Within HSE06 hybrid DFT, CuBiSrTe3 in P2_1/m is found to have a computed bandgap energy of 1.3 eV.

Zn2MgCs2S4 in C2/m was studied in HSE06 hybrid DFT, where its computed bandgap energy equals 4.0 eV.

CdBaCO3F2 in P6_3/m (on the lattice of BaZnCO3F2) was studied in r2SCAN meta-GGA, where its computed bandgap energy equals 4.4 eV.

Within r2SCAN meta-GGA, Sn3ZnPd4Ba2 in P-4m2 is found to have a computed bandgap energy of 0.0 eV.